| crystal | space group | case | theory | remark | result |
|---|---|---|---|---|---|
| ZrGe | Pnma | - | r2SCAN | - | density 7.23 g/cm³; energy above competing phases -27 meV/atom; cohesive energy 5.66 eV/atom; states at Fermi level 0.17 per eV per atom |
| a-(HfO2)0.77(TiO2)0.13(SiO2)0.1 | - | - | r2SCAN+rVV10 | a learned potential made the glass | density 8.03 g/cm³ |
| triclinic Bi4O5S | P-1 | - | r2SCAN+rVV10 | - | density 8.92 g/cm³; energy above competing phases 36 meV/atom; cohesive energy 3.94 eV/atom |
| triclinic O16Pb2Se7 | P1 | - | PBEsol | - | density 4.70 g/cm³; energy above competing phases 28 meV/atom |
| monoclinic Bi2CrSe4 | C2/m | - | r2SCAN+rVV10 | - | density 7.21 g/cm³ |
| Mn2Co4SbAs | P4/mmm | - | r2SCAN | - | density 8.96 g/cm³; energy above competing phases 40 meV/atom; cohesive energy 4.01 eV/atom; states at Fermi level 0.22 per eV per atom |
| monoclinic BrCs2FrI2 | Cm | - | r2SCAN | - | density 4.023 g/cm³; mean distance to the nearest neighbour 3.785 Å; lattice constant a 28.23 Å; lattice constant b 5.428 Å; lattice constant c 9.402 Å; β of the conventional cell 109.5 ° |
| amorphous 60.1SiO2·16.8La2O3·13.3Nb2O5·9.8Bi2O3 | - | - | r2SCAN+rVV10 | a learned potential made the glass | density 4.80 g/cm³ |
| tetragonal Cu2HgO4 | I41/a | no spin | r2SCAN+rVV10 | - | density 8.50 g/cm³; cohesive energy 3.53 eV/atom |
| Ag3MgAu6Al2O6 | Cm | - | r2SCAN | - | density 11.54 g/cm³; energy above competing phases 70 meV/atom; cohesive energy 4.33 eV/atom; states at Fermi level 0.10 per eV per atom |
| orthorhombic CdGeLi2S2Te2 | Fmm2 | - | r2SCAN | - | density 4.168 g/cm³; mean distance to the nearest neighbour 2.429 Å; lattice constant a 8.176 Å; lattice constant b 8.625 Å; lattice constant c 11.71 Å; mean distance from the Li site to its 4 nearest neighbours 2.581 Å |
| monoclinic N5Zr4 | C2/m | - | r2SCAN | - | density 6.07 g/cm³; energy above competing phases -5 meV/atom; cohesive energy 7.02 eV/atom; states at Fermi level 0.22 per eV per atom |
| rhombohedral As2In7P5 | R3m | - | r2SCAN | - | density 4.958 g/cm³; mean distance to the nearest neighbour 2.569 Å; lattice constant a 4.217 Å; lattice constant c 72.32 Å; mean distance from the P site to its 4 nearest neighbours 2.569 Å |
| amorphous 72.6SiO2·11.5Al2O3·11.5B2O3·4.5P2O5 | - | - | r2SCAN+rVV10 | a learned potential made the glass | density 2.204 g/cm³; Young's modulus 56.508 GPa; mean coordination of the cations 3.824; mean bond length 1.601 Å; formation energy -2.869 eV/atom |
| amorphous Ge21Te45S34 | - | - | r2SCAN+rVV10 | a learned potential made the glass | density 4.402 g/cm³; Young's modulus 19.204 GPa; mean coordination 2.487; mean bond length 2.474 Å; formation energy -0.097 eV/atom |
| orthorhombic FeNiSn | Cmcm | - | r2SCAN | - | density 8.92 g/cm³; energy above competing phases 142 meV/atom; cohesive energy 4.17 eV/atom; states at Fermi level 0.44 per eV per atom |